DFT results

Formula	Space group	Method	Tc (iso. Eliashberg, r2SCAN) [K]
Ba2In7Ge	P4mm	isotropic Eliashberg theory in r²SCAN	0.6
LiMgTi2TaC2O3	R3m, rhombohedral	isotropic Eliashberg theory in r²SCAN	0.7